Calculations on the N_Te defect in Ag2SnTe2S (Cmc21, No. 36) with DD-RSH-CAM yield a transition level above valence band (0/-1) of 0.19 eV and a transition level below conduction band (0/-1) of 0.51 eV.
Calculations on Ti2CoRhSb2 (Pm, No. 6) with r2SCAN yield a nearest neighbours (Ti–Co) of 2.50 Å, a nearest neighbours (Co–Sb) of 2.53 Å, a nearest neighbours (Ti–Rh) of 2.59 Å and a nearest neighbours (Rh–Sb) of 2.62 Å.
With r2SCAN+rVV10 with HSE06 band edges, we obtain for the Sb_W defect in 2H-WSe2 a zero phonon line (electron capture at charge 0) of 0.98 eV, a relaxation energy (electron capture at charge 0) of 0.04 eV, an emission peak if radiative (electron capture at charge 0) of 0.94 eV and an emission width at 300 K (electron capture at charge 0) of 0.11 eV.
Calculations on GaAl3AsSb3 (Amm2, No. 38) (at p = 1 GPa) with r2SCAN yield a calculated band gap of 0.2 eV.
Calculations on AcAlI (P-3m1) with r2SCAN+rVV10 yield a net spin moment (with spin-orbit coupling) of 0.27 μB per formula unit.
Calculations on CsMnSn2Cl8 (P-1) with HSE06 yield a calculated band gap of 1.8 eV.
With r2SCAN + spin-orbit coupling, we obtain for CrNiPd14 (Amm2) a spin magnetisation of 0.05 T.
With r2SCAN, we obtain for phenakite-type LiZnPO4 an energy above hull of 0.0 meV/atom, a cohesive energy of 4.88 eV/atom and a density of 3.41 g/cm³.
With PBEsol, we obtain for MgZn5S2Se4 (Cm, No. 8) (-1% axial strain in the [001] direction) a volume of 22 Å³/atom.
With r2SCAN+rVV10, we obtain for PtAsBr (P42/mmc) a mean interband ε2 from 800 to 2500 nm of 14.
With r2SCAN, we obtain for SrRh2B2N (I4/mmm) a bulk modulus of 186 GPa.
Calculations on K2Ir(NH3)Cl5 (Pnma) with r2SCAN shifted to the HSE06 gap yield an onset of direct absorption at 1 per μm of 4.02 eV, a calculated onset above band gap of 0.47 eV, an onset of direct absorption at 10 per μm of 5.84 eV, a direct absorption at 589 nm of 0.00 per μm and an efficiency of an ideal solar cell 0.5 μm thick by direct absorption of 0.1 %.
With G₀W₀@r2SCAN, we obtain for alpha-LiAlO2 (R-3m, No. 166) a calculated excess of the least direct gap over the band gap by G0W0, before the exciton of 0.11 eV.
Calculations on CaPtGa6 (P4/mmm, No. 123) with MACE-MPA-0 (machine-learned potential) yield a formation energy of -0.5 eV/atom.
With r2SCAN+U, we obtain for LiUSiO5 (C2/c) an energy above hull of 17 meV/atom and a density of 5.23 g/cm³.
With r2SCAN, we obtain for Ir3Ga2B (Pmm2, No. 25) a colour CIELAB (L*) of 73, a colour CIELAB (a*) of 0.00, a colour CIELAB (b*) of 1 and a colour CIELAB (C*) of 1.